DFT results

| crystal | space group | theory | result |
|---|---|---|---|
| Fe9Ga7O24 | P1, triclinic | r²SCAN | cell volume 417.2 Å³; number of formula units Z 1 |
| ordered PbGe0.5Sn0.5 | P-4m2, tetragonal | PET-OMAD-S (machine-learned potential) | cell volume (4 atoms) 139.2 Å³ |
| Y3PdAg2 | C2/m, monoclinic | r2SCAN+rVV10 | cell volume (Z = 2) 271.7 Å³ |
| LaAlN2 | I-42d, tetragonal | r2SCAN+rVV10 | unit-cell volume 223.4 Å³; number of formula units Z 4 |
| HfPtZn2 | Cmcm, orthorhombic | r²SCAN | volume of the conventional unit cell 261.3 Å³; number of atoms in the cell 16; volume per atom 16.33 Å³ |
| Tm2CBrCl | P3m1 | r2SCAN+rVV10 | volume of the conventional unit cell (Z = 1) 107.6 Å³ |
| AuS | Fm-3m | PW91 | unit cell volume (8 atoms) 147.9 Å³; volume per atom 18.49 Å³ |
| La2Ta2O9 | C2/m | PET-OMat-S (machine-learned potential) | conventional cell volume 392.5 Å³; number of atoms in the cell 26 |
| orthorhombic KMgCl3 | - | r2SCAN+rVV10 | cell volume V (Z = 4) 496.6 Å³ |
| B1 InN | - | optB88-vdW | volume of the conventional unit cell 106.3 Å³; number of atoms in the cell 8 |
| GeC | P-6m2 | PBEsol+D3(BJ) | unit cell volume 21.39 Å³; number of atoms in the cell 2 |
| CsTlClBr | P4mm | PBE | cell volume V 172.2 Å³; number of atoms in the cell 4 |
| VHg2 | I4/mmm, tetragonal | PBEsol | unit-cell volume 107.0 Å³; number of atoms in the cell 6 |
| RuRh | P4/nmm, tetragonal | PBEsol | cell volume V (4 atoms) 53.69 Å³ |
| WHfSi2 | Pmc21, orthorhombic | PBE | cell volume V (Z = 2) 125.7 Å³; volume per atom 15.71 Å³ |
| PdAuSn8 | C222, orthorhombic | PBE | unit-cell volume 511.9 Å³; number of atoms in the cell 20; volume per atom 25.60 Å³ |
| La3In2Ga2 | C2/m, monoclinic | r²SCAN | conventional cell volume (Z = 2) 404.4 Å³; volume per atom 28.89 Å³ |
| TaMnPt14 | P4/mmm, tetragonal | r²SCAN | volume of the conventional unit cell 244.6 Å³; number of formula units Z 1 |
| Ru2Pt3Ag | P4/mmm, tetragonal | HSE06 | cell volume V 89.03 Å³; number of formula units Z 1 |
| ordered Cd0.6Hg0.4S0.6Te0.4 | I-4m2, tetragonal | r²SCAN | volume of the unit cell 586.4 Å³; number of atoms in the cell 20 |
| Gd2RuMnO6 | Fm-3m | CHGNet 0.3.0 (machine-learned potential) | conventional cell volume (40 atoms) 496.2 Å³ |
| Zn3SeS2 | Fdd2, orthorhombic | r2SCAN+rVV10 | unit cell volume 1951 Å³; number of formula units Z 16 |
| HfTa2Si6 | C222, orthorhombic | PBEsol | volume of the conventional unit cell (18 atoms) 266.6 Å³; volume per atom 14.81 Å³ |
| MgTlO6I | P312, trigonal | vdW-DF-cx | cell volume 114.6 Å³; number of formula units Z 1 |
| PtPdGa2 | P4/mmm, tetragonal | PET-OMat-S (machine-learned potential) | cell volume V 61.03 Å³; number of atoms in the cell 4 |
| Rh4As4Te3Se | R3 | HSE06 | unit cell volume (hexagonal axes) 681.8 Å³; number of formula units Z 3 |
| ordered BiAl0.5Ga0.5O3 | Pcc2, orthorhombic | PBEsol | cell volume 270.4 Å³; number of atoms in the cell 20 |
| NbPtMo2Se8 | Pmm2, orthorhombic | r2SCAN+D3(BJ) | volume of the conventional unit cell 251.6 Å³; number of atoms in the cell 12; volume per atom 20.97 Å³ |
| CsAsF6 | R-3, rhombohedral | PET-OMAD-S (machine-learned potential) | conventional cell volume (hexagonal axes) 426.8 Å³; number of atoms in the cell 24 |
| YLaCl6 | P-6 | PBE | volume of the unit cell (Z = 1) 205.8 Å³ |
| SrCuRuGe2 | I-4m2, tetragonal | MACE-MPA-0 (machine-learned potential) | cell volume (Z = 2) 193.0 Å³ |
| MnTiO3F | Cc, monoclinic | r2SCAN+U | unit cell volume 257.5 Å³; number of atoms in the cell 24; volume per atom 10.73 Å³ |